Calculated properties

| formula | space group | system | functional | remark | result |
|---|---|---|---|---|---|
| ordered Cs0.25Rb0.75Cl2 | Cm | - | PET-OMAD-S (machine-learned potential) | - | heat of formation -1.39 eV per atom |
| platinum nickel silicide Pt2NiSi | Fmmm | - | r2SCAN | - | CIE 1976 lightness 80; CIELAB a* 1; colour coordinate b* 3; CIELAB chroma 3 |
| intermetallic CaCu2In | Pmma | - | r2SCAN | - | average Bader volume per Ca atom 14.1 Å3; average Bader volume per Cu atom 16.1 Å3; average Bader volume per In atom 30.2 Å3 |
| cesium silver yttrium chloride CsAgYCl6 | C2 | - | r²SCAN+rVV10 | - | energy above the convex hull 85 meV atom⁻¹; atomization energy per atom 3.70 eV per atom; theoretical density 2.96 g/cm³ |
| Hg4ZnSe2Te3 | I-4m2 | fixed CdHg4Se2Te3 cell | B3LYP | - | theoretical Eg^dir 0.242 eV |
| magnesium mercury telluride MgHg2Te3 | Cc | temperature: 300 | Boltzmann equation in PET-MAD, on a structure that the potential relaxed and DFT didn't | - | isotropic average of the lattice thermal conductivity κl at 300 K from MLP-based BTE calculations 0.77 W/(m·K); κL along the highest-κL direction (BTE, MLIP, 300 K) 0.97 W/(m·K); lowest directional lattice thermal conductivity at 300 K from the Boltzmann transport equation with a machine-learning interatomic potential 0.54 W/(m·K); ratio of maximum to minimum directional lattice thermal conductivity at 300 K from the Boltzmann transport equation with a machine learning interatomic potential 1.81; MLIP-BTE average κ_lat at 300 K with no isotope scattering 0.77 W/(m·K); average phonon linewidth as a percentage of frequency at 300 K from a BTE calculation with a machine learning potential (MLP) 5.65 % |
| ordered Mg0.5Cd0.5Te | Cm | - | r2SCAN | - | NLO coefficient d_powder 24.2 pm/V; largest second-harmonic generation d coefficient for all-parallel polarisations 33.8 pm/V; Miller's ratio 0.190 pm/V |
| TiNbVSn | F-43m | - | r2SCAN | - | average Bader volume per Ti atom 11.8 Å3; average Bader volume per Nb atom 20.0 Å3; average Bader volume per V atom 13.6 Å3; average Bader volume per Sn atom 23.8 Å3 |
| Ba5As2OS | Cmc21 | - | r²SCAN+rVV10 | - | heat of formation -1.91 eV per atom |
| intermetallic Mg7Au2Sn | I4/mmm | - | r2SCAN | - | net magnetization 0.00 Bohr magnetons per atom |
| Pd5Ga | C2/m | - | r2SCAN | - | 4d-projected electron count per Pd site in the occupied bands 9.3; occupied Pd 4d band center relative to the Fermi level -2.61 eV; 4s-projected electron count per Ga site in the occupied bands 1.1; occupied Ga 4s band center relative to the Fermi level -7.13 eV; 4p-projected electron count per Ga site in the occupied bands 2.0; occupied Ga 4p band center relative to the Fermi level -3.85 eV |
| thallium bismuth fluoride Tl3BiF6 | C2/m | - | r²SCAN shifted to the HSE06 gap with spin–orbit coupling | - | refractive index at 589 nm at 19° to the c axis 1.90; RI at 589 nm (along b) 1.92; RI at 589 nm (vibration direction 54° from a) 1.93 |
| Sn3Ge6Si5 | R3m | - | r2SCAN | - | volume 24.2 Å3/atom |
| AuO | C2/c | - | HSE06 with spin–orbit coupling | - | electrical conductivity divided by relaxation time (undoped, third-best conducting axis, 300 K) 0.18 ×10¹⁸ per Ω m s; electrical conductivity divided by relaxation time (undoped, third-best conducting axis, 600 K) 1.1 ×10¹⁸ per Ω m s; electrical conductivity divided by relaxation time (undoped, third-best conducting axis, 900 K) 2.4 ×10¹⁸ per Ω m s |
| As2SeS2 | R-3m | hole carriers | r²SCAN with spin–orbit coupling | The undoped crystal's own electrons and holes change the coefficient by 10 μV/K or more up to 10¹⁹ per cm³ at 900 K, and the second set's often at heavier doping and lower temperature too. Those values hang on the gap, and on giving electrons and holes the same relaxation time. r2SCAN usually makes a gap too narrow. HSE06 gives these bands a gap of 1.16 eV | peak thermoelectric power factor per relaxation time at 300 K 26 ×10¹⁰ W/(m K² s); peak thermoelectric power factor per relaxation time at 600 K 62 ×10¹⁰ W/(m K² s) |
| silver tin fluoride Ag2SnF6 | P42/mnm | - | r2SCAN | - | energy above the convex hull 9 meV atom⁻¹; atomization energy per atom 3.64 eV per atom; theoretical density 5.05 g/cm³; formation energy per atom including spin-orbit coupling -2.053 eV per atom |